DFT results

According to r²SCAN, Er3CuGa3 [C2/m] has a unit cell volume (28 atoms) of 585.2 Å³ and a volume per atom of 20.90 Å³.
At the r²SCAN+D4 level, AgInGa4TeS3Se4 [Cm, No. 8] shows a unit cell volume (Z = 2) of 697.7 Å³.
According to HSE, MoCu2Al [P4/mmm] has a unit cell volume of 53.59 Å³ and a number of atoms in the cell of 4.
At the r²SCAN level, NaLaCo2O6 [P21, No. 4] shows a unit cell volume (20 atoms) of 213.8 Å³.
At the vdW-DF level, SrSnO3 [C2/m, No. 12] shows a unit cell volume (20 atoms) of 326.7 Å³.
At the SevenNet-l3i5+D3(BJ) (machine-learned potential) level, KLaTi2O6 [Amm2, No. 38] shows a unit cell volume of 239.6 Å³ and a number of atoms in the cell of 20.
At the WC level, Nb2PdSi2 [Immm] shows a unit cell volume (10 atoms) of 151.0 Å³.
At the sX-LDA level, InSbTeSSe [Pm, No. 6] shows a unit cell volume of 295.8 Å³ and a number of atoms in the cell of 10.
At the r²SCAN+rVV10 level, Y4HgTe3 [Pm-3m, No. 221] shows a unit cell volume (Z = 1) of 229.7 Å³.
According to GGA-PBE, B13C2 [R-3m] has a unit cell volume (hexagonal axes, Z = 3) of 335.8 Å³.
At the rVV10 level, SnGeSb4Se4Te4 [Cm, No. 8] shows a unit cell volume of 858.6 Å³, a number of formula units Z of 2 and a volume per atom of 30.67 Å³.
At the r²SCAN level, HgSiTe [Pmn21, No. 31] shows a unit cell volume (6 atoms) of 170.7 Å³ and a volume per atom of 28.45 Å³.
At the r²SCAN+rVV10 level, Ag8Hg3Sn4TcTe8Se8 [C2, No. 5] shows a unit cell volume (64 atoms) of 1926 Å³.
At the PBEsol+D3 level, MgCdTe2 [P-4m2, No. 115] shows a unit cell volume of 132.7 Å³ and a number of formula units Z of 1.
At the GGA-PBEsol level, Ni2CuGe4 [R-3m, No. 166] shows a unit cell volume (hexagonal axes, 21 atoms) of 306.7 Å³ and a volume per atom of 14.61 Å³.
At the LDA level, SiSn [I-4m2, No. 119] shows a unit cell volume of 82.38 Å³, a number of atoms in the cell of 4 and a volume per atom of 20.60 Å³.
At the r²SCAN level, ScFe4P2 [P42/mnm, No. 136] shows a unit cell volume of 182.8 Å³ and a number of formula units Z of 2.
According to LDA, Ta2CTe2 [R-3m, No. 166] has a unit cell volume (hexagonal axes, 15 atoms) of 287.4 Å³.
At the HSE level, Na2Li2CaP2 [R-3m, No. 166] shows a unit cell volume (hexagonal axes) of 408.7 Å³ and a number of atoms in the cell of 21.
According to GGA-PBEsol, PdZnF6 [R-3, No. 148] has a unit cell volume (hexagonal axes, 24 atoms) of 294.2 Å³.
At the GGA-PBEsol level, Ta2Ag [Fmmm, No. 69] shows a unit cell volume of 207.0 Å³, a number of formula units Z of 4 and a volume per atom of 17.25 Å³.
According to r²SCAN+rVV10, Pb5Bi2Te8 [P-3m1, No. 164] has a unit cell volume (15 atoms) of 516.0 Å³.
At the r²SCAN+D4 level, PtO2 [R-3m] shows a unit cell volume (hexagonal axes, Z = 3) of 108.1 Å³.
At the PET-OMat-S (machine-learned potential) level, LuBa2Cu3O6 [P4/mmm, No. 123] shows a unit cell volume (12 atoms) of 180.5 Å³.
According to PBE+D3(BJ), WSSe [P-3m1, No. 164] has a unit cell volume of 111.7 Å³, a number of formula units Z of 2 and a volume per atom of 18.61 Å³.
At the HSE level, La3Al3Ga2SnO14 [P321, No. 150] shows a unit cell volume of 296.3 Å³ and a number of formula units Z of 1.
At the r²SCAN level, YZrPSe [R3m, No. 160] shows a unit cell volume (hexagonal axes, 12 atoms) of 257.9 Å³.
At the r²SCAN level, Sr2CaCoS6 [P21/c, No. 14] shows a unit cell volume (20 atoms) of 443.0 Å³.
According to HSE, CaZrSiGeO7 [P1, No. 1] has a unit cell volume of 142.8 Å³, a number of atoms in the cell of 11 and a volume per atom of 12.98 Å³.
According to rigid-ion Morse (force field), SnZrSi2O8 [Pmmm, No. 47] has a unit cell volume (12 atoms) of 125.3 Å³.
At the GGA-PBE level, Cs3OCl [Pnma, No. 62] shows a unit cell volume of 735.0 Å³ and a number of atoms in the cell of 20.
At the r²SCAN level, CoNiSnSb [Pmma, No. 51] shows a unit cell volume (Z = 2) of 134.5 Å³ and a volume per atom of 16.81 Å³.